Calculated properties

Crystal	Symmetry	System	Functional	Mean of the two principal surface stresses (tension positive) [N/m]
Y4Co2InGe4	C2/m	(100) surface, ending in half a plane of In over Ge	r²SCAN	0.3
AgGaSe$_2$ (100) surface	Pmn2$_1$	top layer AgGaSe$_2$, then AgGaSe$_2$	r²SCAN+rVV10	1.0